Al₂Co₃Fe (P4/mmm)
functional: PBEsol
total magnetic moment: 5.10 μB/formula unit

Cu₃Ni₃Pt₂ (Fmmm)
functional: rev-vdW-DF2
remark: another spin order may be lower
total magnetic moment: 1.00 μB/formula unit

Ir₄Mn (I4/m)
functional: r2SCAN
total magnetic moment: 0.00 μB/formula unit

Ag₃Mn₆O₁₃ (C2/m)
functional: r2SCAN
remark: another spin order may be lower
total magnetic moment: 19.01 μB/formula unit

ZnSO₄ (zinc sulphate) (I4̄)
functional: HSE06
total magnetic moment: 0.00 μB/formula unit

Na5C2H3Cl5 (P2/m)
functional: r2SCAN
total magnetic moment: 0.00 μB/formula unit

Fe₂Ge₃Ti₄ (Amm2)
functional: PBE
total magnetic moment: 0.00 μB/formula unit

As₄Ga₂MgSi (I4̄2m)
functional: HSE06
total magnetic moment: 0.00 μB/formula unit